When Co$_{3}$Ni$_{3}$Te$_{2}$O$_{16}$ (Cm) is calculated with r²SCAN+U, the d(log moment)/d(log volume) is 6.60 and the bulk modulus −V(∂P/∂V) is 131 GPa.
When ZnRh$_{3}$Fe$_{2}$ (P4/mmm) is calculated with DFT (r2SCAN), the d(log moment)/d(log volume) is 0.27 and the bulk modulus −V(∂P/∂V) is 208 GPa.
We ran DFT (r2SCAN) on SnCr$_{5}$Se$_{8}$ (Cm) and found that its d(log moment)/d(log volume) is 0.27 and its bulk modulus −V(∂P/∂V) is 38.8 GPa.
When AlLa$_{2}$Ge$_{2}$ (C2/c) is calculated with DFT (r2SCAN), the d(log moment)/d(log volume) is 1.01 and the bulk modulus −V(∂P/∂V) is 69.7 GPa.
When In$_{2}$FeHf$_{6}$ (P$\bar{6}$2m) is calculated with DFT (r2SCAN), the d(log moment)/d(log volume) is 3.08 and the bulk modulus −V(∂P/∂V) is 113 GPa.
We ran DFT (r2SCAN) on MnNiSb4 (P2/m) and found that its d(log moment)/d(log volume) is 1.41 and its bulk modulus −V(∂P/∂V) is 63.9 GPa.
When NiCoCr$_{2}$ (Pmmm) is calculated with DFT (r2SCAN), the d(log moment)/d(log volume) is 2.09 and the bulk modulus −V(∂P/∂V) is 116 GPa.
We ran DFT (r2SCAN) on FeNi6Pd2 (C2/m) and found that its d(log moment)/d(log volume) is 0.52 and its bulk modulus −V(∂P/∂V) is 202 GPa.
We ran DFT (r2SCAN) on Sc3MoMn8 (P1) and found that its d(log moment)/d(log volume) is 1.14 and its bulk modulus −V(∂P/∂V) is 71.8 GPa.
When AlGaCo$_{2}$Fe$_{2}$V$_{2}$ (P$\bar{4}$m2) is calculated with DFT (r2SCAN), the d(log moment)/d(log volume) is 2.41 and the bulk modulus −V(∂P/∂V) is 181 GPa.
We ran DFT (r2SCAN) on Co$_{4}$La$_{3}$ (Immm) and found that its d(log moment)/d(log volume) is 0.96 and its bulk modulus −V(∂P/∂V) is 55.5 GPa.
We ran DFT (r2SCAN) on Sc$_{4}$C$_{2}$Se (Cmcm) and found that its d(log moment)/d(log volume) is 0.19 and its bulk modulus −V(∂P/∂V) is 115 GPa.